We ran DFT (r2SCAN) on Mg2Ir2Al in Immm and found that its NN Ir–Al separation is 2.45 Å and its NN Mg–Ir separation is 2.77 Å.

We ran DFT (r2SCAN) on VRhPt2 in P4/mmm and found that its minimum Pt–Pt interatomic distance is 2.71 Å and its NN V–Rh separation is 2.71 Å.

When Li3SmBi2 in P-3m1 is calculated with DFT (r2SCAN), the NN Li–Bi separation is 2.80 Å, the minimum Li–Li interatomic distance is 2.90 Å and the NN Sm–Bi separation is 3.27 Å.

When Na2Mn(SeO4)2·2H2O in P2_1/c is calculated with r2SCAN+U, the NN H–O separation is 0.98 Å, the NN Se–O separation is 1.63 Å, the NN Mn–O separation is 2.15 Å and the NN Na–O separation is 2.36 Å.

We ran DFT (r2SCAN) on cubic calcium titanium trioxide in Pm-3m and found that its NN Ti–O separation is 1.93 Å and its NN Ca–O separation is 2.72 Å.

We ran DFT (r2SCAN) on Sn3AsS2 in I4/mmm and found that its NN Sn–S separation is 2.80 Å and its NN Sn–As separation is 2.87 Å.

We ran DFT (r2SCAN) on TiTa2O6 in C2/m and found that its NN Ta–O separation is 1.93 Å and its NN Ti–O separation is 1.97 Å.

When Ba4TiRe2O12 in R-3m is calculated with r2SCAN+U, the NN Re–O separation is 1.83 Å, the NN Ti–O separation is 2.01 Å and the NN Ba–O separation is 2.75 Å.